Computed values

With hybrid DFT (HSE06), we obtain for the (010) surface of YCuO3 (Pbcm) (ending in YO2 over Cu, from the bulk band edges) a surface ionization energy of 7.0 eV.
Calculations on the (0001) surface of Ba3NiRu2O9 (P63/mmc) (ending in half a plane of Ni over BaO3, from the bulk band edges) with hybrid DFT (HSE06) yield a surface ionization energy of 5.5 eV.